Calculated properties

## ZnMn2Ti2O8 (Cmce, #64)
PBE+U results
remark: another spin order may be lower
total magnetic moment: 8.00 μB/formula unit

## NaCl-type PaAs
r2SCAN results
total magnetic moment: 0.00 μB/formula unit

## Mg2TlSn2As5 (C222, #21)
r2SCAN+rVV10 results
total magnetic moment: 0.00 μB/formula unit

## ZnAu2SnTe3S (Cm, #8)
r2SCAN+rVV10 results
total magnetic moment: 0.00 μB/formula unit

## Li2CaTeI2 (I4/mmm, #139)
r2SCAN+rVV10 results
total magnetic moment: 0.00 μB/formula unit

## CuFe5Se8 (F-43m, #216)
MVS results
remark: doubtful: the run may have ended in a false, metastable or unconverged electronic or spin state; another spin order may be lower
total magnetic moment: 12.36 μB/formula unit

## α-CsPbI3
rev-vdW-DF2 results
total magnetic moment: 0.00 μB/formula unit

## KIrCd3 (Pm-3m, #221)
PBE results
total magnetic moment: 0.00 μB/formula unit

## SnGeF8 (C2/m, #12)
r2SCAN results
total magnetic moment: 0.00 μB/formula unit

## Na3As (P63/mmc, #194)
r2SCAN results
total magnetic moment: 0.00 μB/formula unit

## WCr2PtC (P4/mmm)
TM results
total magnetic moment: 0.00 μB/formula unit

## Sc3Ni2Si3 (Cmcm, #63)
PBE results
total magnetic moment: 0.00 μB/formula unit

## WCoSi (Pnma, #62)
r2SCAN results
remark: the magnetic order is undecided
total magnetic moment: 0.00 μB/formula unit

## ZrMn2Cd3 (P4/mmm, #123)
optB88-vdW results
total magnetic moment: 0.00 μB/formula unit

## Pu3Si2 (P21/c, #14)
r2SCAN results
total magnetic moment: 17.01 μB/formula unit

## Mg3Ga9As11 (R3m, #160)
r2SCAN results
total magnetic moment: 0.00 μB/formula unit

## Tl2TiOBr4 (P4mm, #99)
r2SCAN+rVV10 results
total magnetic moment: 0.00 μB/formula unit

## Mn2Pd7I (I4/mmm)
r2SCAN results
total magnetic moment: 0.05 μB/formula unit

## MgZrAs2 (I41/amd, #141)
r2SCAN results
total magnetic moment: 0.00 μB/formula unit

## Cs3NiO2(O2)2 (Imma)
r2SCAN+U results
total magnetic moment: 3.0 μB/formula unit

## BaLaCuFeO5 (Pmmm)
r2SCAN+U results
total magnetic moment: 0.00 μB/formula unit

## TaMn4Co10Ge5 (R-3m, #166)
r2SCAN results
total magnetic moment: 23.01 μB/formula unit

## Ni2PtSi6 (Immm, #71)
r2SCAN results
total magnetic moment: 0.00 μB/formula unit

## Y5Pt3 (Pnma, #62)
r2SCAN results
total magnetic moment: 0.00 μB/formula unit

## HgS (I4132, #214)
r2SCAN+rVV10 results
total magnetic moment: 0.00 μB/formula unit

## Ni2Pd3 (P4/m, #83)
r2SCAN results
total magnetic moment: 2.82 μB/formula unit

## Ru3OsSi4 (R3, #146)
r2SCAN results
total magnetic moment: 0.00 μB/formula unit

## As2FeGaO6 (R3m, #160)
HSE03 results
remark: not the ground state
total magnetic moment: 5.0 μB/formula unit

## BiF5 (P4/nbm)
r2SCAN+D4 results
total magnetic moment: 0.00 μB/formula unit

## hexagonal GdCl3
revPBE results
total magnetic moment: 7.0 μB/formula unit

## CsFeO2 (Immm, #71)
r2SCAN+U results
total magnetic moment: 0.00 μB/formula unit

## Ba6Ir2In (Immm)
r2SCAN results
total magnetic moment: 0.76 μB/formula unit